Calculations on Ta2W4C3N3 (Cm) with DFT-PBEsol yield a cell volume V of 249.1 Å³ and a number of atoms in the cell of 24.
With MACE-MPA-0 (machine-learned potential), we obtain for Hf5CuZn4 (P4/mmm) a unit-cell volume of 177.0 Å³, a number of atoms in the cell of 10 and a volume per atom of 17.70 Å³.